Computed values

Compound, Space group, Method, Remark, Result
orthorhombic LiMgN, -, hybrid DFT (HSE06), -, cell volume (Z = 4) 123.0 Å³; volume per atom 10.25 Å³
Ti3Zn2Al, P4/mmm, PET-OMat-S (machine-learned potential), -, conventional cell volume (6 atoms) 94.55 Å³
Ti2PbBi, P-6m2, DFT (r2SCAN), -, volume of the unit cell (12 atoms) 282.4 Å³; volume per atom 23.53 Å³
Li3Ba4Ge3As2, Pmm2, DFT (PBEsol), -, unit cell volume (12 atoms) 319.3 Å³
AuVOSe, Pmm2, DFT (PBEsol), -, cell volume 65.22 Å³; number of atoms in the cell 4
Y3AuAl3Si2, P-62m, DFT (PBEsol), -, unit cell volume 173.7 Å³; number of formula units Z 1
Ta2VC2, R-3m, PET-OMat-S (machine-learned potential), -, "unit cell volume (hexagonal axes, 15 atoms) 180.5 Å³"
ordered ZnSe0.25S0.25Te0.5, Aem2, DFT (PBEsol), -, volume of the conventional unit cell (32 atoms) 772.0 Å³
chalcopyrite CuAlS2, -, DFT (r2SCAN), -, conventional cell volume 293.2 Å³; number of formula units Z 4
CaAg4P2, P4_2/mnm, PET-OMat-S (machine-learned potential), -, unit cell volume (14 atoms) 265.4 Å³
TiMoSi4, F222, optB88-vdW, -, unit cell volume 341.1 Å³; number of formula units Z 4
CdMgTe2, P3m1, SevenNet-l3i5 (machine-learned potential), -, unit cell volume 142.1 Å³; number of formula units Z 1
ordered Na0.5Li0.5MgF3, Amm2, DFT (PBEsol), -, unit cell volume (20 atoms) 209.4 Å³
XA-type Fe2NiAl, -, DFT (r2SCAN), -, unit cell volume (16 atoms) 185.6 Å³
Pt2CuGa, Cmmm, DFT (PBEsol), -, volume of the unit cell (Z = 2) 110.4 Å³; volume per atom 13.80 Å³
ReRu2Ir, Cmcm, DFT (r2SCAN), -, conventional cell volume (16 atoms) 222.1 Å³; volume per atom 13.88 Å³
Er2OS2, P21/c, hybrid DFT (HSE06), -, unit cell volume 372.4 Å³; number of formula units Z 4; volume per atom 18.62 Å³
TaSnSe4, P-6m2, r2SCAN+rVV10, -, unit cell volume (6 atoms) 143.5 Å³; volume per atom 23.92 Å³
Zr3Te2S2Cl4, P2, HSEsol, -, cell volume V (11 atoms) 311.5 Å³
TaNb5Ru6, Immm, DFT (r2SCAN), -, volume of the conventional unit cell (Z = 2) 378.5 Å³
Cu2CoSn, Fm-3m, DFT (r2SCAN), doubtful, cell volume (Z = 4) 218.4 Å³
HfNb2CN2, P3m1, DFT-LDA, -, volume of the unit cell (6 atoms) 64.82 Å³; volume per atom 10.80 Å³
Be6S5O, P31m, r2SCANh, -, unit cell volume 154.7 Å³; number of formula units Z 1
Sr3PCl3, Pm-3m, r2SCAN+rVV10, -, unit cell volume (7 atoms) 215.2 Å³
rutile FeF2, P4_2/mnm, DFT (PBE), -, cell volume (Z = 2) 75.15 Å³
Sn2PtS6, P-3m1, PBE+D3(BJ), -, cell volume (9 atoms) 187.5 Å³
alpha-ThSi2-type LaSi2, I4_1/amd, DFT (r2SCAN), -, unit cell volume 261.5 Å³; number of atoms in the cell 12
rocksalt CsF, -, vdW-DF3-opt2, -, unit cell volume (8 atoms) 213.0 Å³
TiRh7, Fm-3m, HSEsol, -, conventional cell volume 425.3 Å³; number of atoms in the cell 32
ordered Ba0.5Sr0.5Zr0.5Ti0.5O3, P4_2/m, DFT (PBEsol), -, conventional cell volume (20 atoms) 263.3 Å³
beta-brass (CuZn), -, DFT (PBE), -, unit cell volume 25.91 Å³; number of atoms in the cell 2
Ac2Os2I, P-6m2, r2SCAN+rVV10, -, cell volume V (5 atoms) 154.4 Å³